| formula | space group | case | method | remark | result |
|---|---|---|---|---|---|
| ZrBaN<sub>2</sub> | P4/nmm, tetragonal | (100) surface, film 6.2 angstroms in thickness | DFT-LDA | - | surface ionization potential (IP) 3.00 eV |
| Al<sub>2</sub>Co<sub>3</sub>Ag<sub>3</sub> | Pm, monoclinic | - | DFT (PBEsol) | - | calculated density 8.415 g/cm^3; mean NN distance 2.500 Å; average distance from Ag to its 13 nearest neighbors 2.828 Å |
| Pt<sub>8</sub>Pd<sub>2</sub>Ta | C2/m, monoclinic | - | r2SCAN meta-GGA | - | V/N 15.4 Å3/atom |
| BaPt2As2 | I4/mmm | neutral Pt vacancy (4-fold site), 30-atom cell, from the pure elements | HSE06 hybrid DFT | doubtful: it includes the strain energy of another functional's geometry | defect formation enthalpy ΔH<sub>f</sub> 0.13 eV |
| PuRhAgO<sub>6</sub> | C2/c, monoclinic | - | r2SCAN meta-GGA | - | ⟨q<sub>Bader</sub>⟩(Ag) 1.06 e; ⟨q<sub>Bader</sub>⟩(Rh) 1.53 e; ⟨q<sub>Bader</sub>⟩(Pu) 2.67 e; ⟨q<sub>Bader</sub>⟩(O) -0.88 e |
| Ir3Ga2Al | P4/mmm | -0.75% biaxial strain in the (001) plane | DFT (PBEsol) | doubtful: the average over energy may be far from the value at the Fermi level itself, and can even change the other way | density of states N(E) averaged over approximately E<sub>F</sub> ± 0.2 eV 0.359 states/eV per atom |
| AlCoRuHf | F-43m, cubic | (110) surface, film 4.3 angstroms in thickness | r2SCAN meta-GGA | doubtful | density of states N(E) averaged over approximately E<sub>F</sub> ± 0.2 eV 0.817 states/eV per atom |
| PdNiCuGa | I-4m2 | - | rMS-RPBEl | - | V/N 12.6 Å3/atom |
| Pd<sub>8</sub>LaCa<sub>3</sub> | R3m, rhombohedral | - | r2SCAN meta-GGA | - | partial DOS of Ca 3d states at E<sub>F</sub> per eV and Ca atom 0.26; partial DOS of La 5d states at E<sub>F</sub> per eV and La atom 0.96; partial DOS of La 4f states at E<sub>F</sub> per eV and La atom 0.060; partial DOS of Pd 4d states at E<sub>F</sub> per eV and Pd atom 0.36 |
| 3R delafossite CuYO<sub>2</sub> | - | substitutional Co impurity at the Cu site (Co<sub>Cu</sub>), site fraction 1/7 | r2SCAN meta-GGA | - | total magnetization of the cell 2 Bohr magnetons; maximum site-projected spin moment 1.854 Bohr magnetons |
| Ag<sub>2</sub>AuS<sub>2</sub> | I4/mmm, tetragonal | - | r2SCAN+D3(BJ) | - | V/N 20.1 Å3/atom |
| SnAu<sub>2</sub>Cs<sub>2</sub>S<sub>4</sub> | Fddd, orthorhombic | at 300 kelvin | r2SCAN+rVV10 | - | ω at 50% κ<sub>ph</sub> accumulation (100 nm grains) 30 cm^-1; ω at 90% κ<sub>ph</sub> accumulation (100 nm grains) 88 cm^-1 |